First-principles data

| Formula | Symmetry | Case | Method | Remark | Result |
|---|---|---|---|---|---|
| TaNi9Al2 | P4/mmm | - | DFT-r2SCAN | - | interband ε2 (0.5 eV) 26; interband ε2 (0.75 eV) 40; interband ε2 (1 eV) 47; interband ε2 (1.25 eV) 59; interband ε2 (1.5 eV) 62; interband ε2 (2 eV) 27 |
| Ba2ZnBi2 | Ibam | - | PBEsol+D3 | - | calculated band gap 0.24 eV |
| TeSe2 | P2_1 | - | r2SCAN+rVV10 | - | switching barrier upper bound 12.3 meV/atom; polar well depth upper bound -5.1 meV/atom; ideal switching field upper bound 2.0 MV/cm; non-polar reference's energy above the crystal 12.3 meV/atom |
| B2 TiOs | - | p-type transport | r2SCAN+SOC | The undoped crystal's own electrons and holes change the coefficient by 10 μV/K or more up to 10²¹ per cm³ at 300 K, up to 10²¹ at 600 K and up to 10²¹ at 900 K, and the second set's often at heavier doping and lower temperature too. Those values hang on the overlap, and on giving electrons and holes the same relaxation time. HSE06 gives these bands no gap | Seebeck coefficient at 600 K (doping 1e+18 per cm³) 6 μV/K; Seebeck coefficient at 600 K (doping 1e+19 per cm³) 6 μV/K; Seebeck coefficient at 600 K (doping 1e+20 per cm³) 6 μV/K; Seebeck coefficient at 600 K (doping 1e+21 per cm³) 8 μV/K |